First-principles data

We ran HSE06 + SOC on Ga4As3P [P-43m] and found that its relaxation-time-normalized electrical conductivity of the undoped crystal at 900 K is 0.00024 ×10¹⁸ per Ω m s.